Calculated properties

1. Nb3Mo2Co in P4/mmm: r2SCAN meta-GGA lattice constant a 3.192 Å, lattice constant c 9.350 Å, density 9.228 g/cm³, mean distance to the nearest neighbour 2.730 Å, mean distance from Co to its 14 nearest neighbours 2.894 Å
2. CSi₃ in P3̄m1, +2% strain applied along the [112̄0] axis: r2SCAN meta-GGA lattice constant a 3.409 Å, lattice constant c 11.70 Å, density 2.683 g/cm³, mean distance to the nearest neighbour 2.023 Å, shortest distance from C to its first shell of neighbours 1.914 Å, longest distance from C to its first shell of neighbours 2.066 Å